Computed values

| Crystal | Space group | Method | Remark | Result |
|---|---|---|---|---|
| Ni2Co3O9 | No. 2 | r2SCAN | - | magnetic moment 1.00 μB per formula unit |
| ScBeSi | No. 187 | r2SCAN | - | magnetic moment 0.00 μB/formula unit |
| beryllium arsenide (Be3As2) | No. 206 | r2SCAN+rVV10 | - | total spin moment 0.00 μB per formula unit |
| Mn2SbCl | No. 99 | vdW-DF-cx | - | net magnetic moment 0.00 μB per formula unit |
| LiMnCrO4 | P4122 | r2SCAN+U | - | total spin moment 0.00 μB per formula unit |
| Ba2RuZnO6 | No. 225 | LDA | not the ground state | total spin moment 1.83 μB/formula unit |
| Al4SiO8 | P-1 | r2SCAN | - | total spin moment 0.00 μB per formula unit |
| triniobium aluminide (Nb3Al) | No. 63 | r2SCAN | - | net magnetic moment 0.00 μB per formula unit |
| LuPtSn | No. 216 | r2SCAN | - | magnetic moment 0.00 μB/formula unit |
| ThBi3Te | No. 129 | vdW-DF-cx | - | total magnetic moment 0.00 μB per formula unit |
| Fr3Ru2O8 | No. 166 | r2SCAN | - | magnetic moment 3.00 μB per formula unit |
| Nb9Ni4Ga | I4/mcm | PBE | - | total magnetic moment per formula unit 0.00 μB |
| murashkoite (iron(III) phosphide) | - | AM05 | not the ground state | net magnetic moment 0.33 μB/formula unit |
| Li3TaMo2Os2Ir4 | P-3m1 | r2SCAN+rVV10 | - | magnetic moment 0.00 μB/formula unit |
| CsTlPdF6 | No. 216 | HSE06 | - | magnetic moment 0.00 μB/formula unit |
| MnCu4P2 | P42/mnm | r2SCAN+rVV10 | - | net magnetic moment per f.u. 0.00 μ_B |